Computed values

Task: estimate the r²SCAN+rVV10 result for B1 LaAs.
Answer: αs (opaque sample) 65 %, visible light transmittance of a 10 nm film 47 % and mean imaginary dielectric constant ε₂ due to interband transitions at wavelengths of 800 to 2500 nm 9.3

Q: What does r2SCAN give for Sr₂CuMnO₃S (space group P4/nmm)?
A: The αs (opaque sample) is 83 %, the visible light transmittance of a 10 nm film is 84 %, the hyperbolic bandwidth is 0.00 eV and the mean imaginary dielectric constant ε₂ due to interband transitions at wavelengths of 800 to 2500 nm is 2.5.

Task: estimate the r2SCAN result for BaSn2 (space group P63/mmc).
Answer: αs (opaque sample) 52 %, visible light transmittance of a 10 nm film 21 %, hyperbolic bandwidth 0.00 eV and mean imaginary dielectric constant ε₂ due to interband transitions at wavelengths of 800 to 2500 nm 14

Q: What does r2SCAN give for SrPdZrS₃ (space group P2₁/m)?
A: The αs (opaque sample) is 73 %, the visible light transmittance of a 10 nm film is 58 %, the hyperbolic bandwidth is 0.11 eV and the mean imaginary dielectric constant ε₂ due to interband transitions at wavelengths of 800 to 2500 nm is 2.7.

Task: estimate the r²SCAN+rVV10 result for La2GeTe (space group Pmmn).
Answer: αs (opaque sample) 63 %, visible light transmittance of a 10 nm film 42 %, hyperbolic bandwidth 0.00 eV and mean imaginary dielectric constant ε₂ due to interband transitions at wavelengths of 800 to 2500 nm 13

Q: What does r2SCAN give for Cu2TiS4 (space group Imma)?
A: The αs (opaque sample) is 55 %, the visible light transmittance of a 10 nm film is 42 %, the hyperbolic bandwidth is 0.00 eV and the mean imaginary dielectric constant ε₂ due to interband transitions at wavelengths of 800 to 2500 nm is 26.

Task: estimate the r2SCAN result for Ca4IrO6 (space group R-3c).
Answer: αs (opaque sample) 85 %, visible light transmittance of a 10 nm film 86 % and mean imaginary dielectric constant ε₂ due to interband transitions at wavelengths of 800 to 2500 nm 1.6

Q: What does r2SCAN give for Ca₂Pt₂AsP (space group Pmc2₁)?
A: The αs (opaque sample) is 56 %, the visible light transmittance of a 10 nm film is 26 %, the hyperbolic bandwidth is 0.00 eV and the mean imaginary dielectric constant ε₂ due to interband transitions at wavelengths of 800 to 2500 nm is 5.0.

Q: What does r²SCAN+rVV10 give for NaAgCl₅ (space group C2/c)?
A: The αs (opaque sample) is 78 %, the visible light transmittance of a 10 nm film is 78 %, the hyperbolic bandwidth is 0.95 eV and the mean imaginary dielectric constant ε₂ due to interband transitions at wavelengths of 800 to 2500 nm is 0.50.

Task: estimate the r2SCAN result for Ca2Sc2CBi2 (space group I4/mmm).
Answer: αs (opaque sample) 61 %, visible light transmittance of a 10 nm film 32 %, hyperbolic bandwidth 0.00 eV and mean imaginary dielectric constant ε₂ due to interband transitions at wavelengths of 800 to 2500 nm 9.9

Task: estimate the r2SCAN result for ScPt₂B (space group P6₂22).
Answer: αs (opaque sample) 49 %, visible light transmittance of a 10 nm film 24 %, hyperbolic bandwidth 0.00 eV and mean imaginary dielectric constant ε₂ due to interband transitions at wavelengths of 800 to 2500 nm 31

Q: What does r2SCAN give for TiMnRuGe (space group I4̄m2)?
A: The αs (opaque sample) is 46 %, the visible light transmittance of a 10 nm film is 19 %, the hyperbolic bandwidth is 0.00 eV and the mean imaginary dielectric constant ε₂ due to interband transitions at wavelengths of 800 to 2500 nm is 36.